Computed values

When Ga2Te3Se2 in C2/m is calculated with r²SCAN+D3(BJ), the mean nearest-neighbour (NN) separation for selenium is 2.366 Å and the mean nearest-neighbour (NN) separation for tellurium is 2.721 Å.